Pd2Ta5Mo2N6 (R3m) was studied in r2SCAN+rVV10, where its cell volume (hexagonal axes, Z = 3) equals 521.1 Å³.